Formula, Symmetry, Method, Remark, Result
AlNbRu2, "P4/mmm, no. 123", DFT-r2SCAN, -, cell volume 58.20 Å³; number of atoms in the cell 4; volume per atom 14.55 Å³
F4In2Ni, "I4/mmm, no. 139", r2SCAN+rVV10, not the ground state, cell volume (Z = 2) 224.5 Å³; volume per atom 16.04 Å³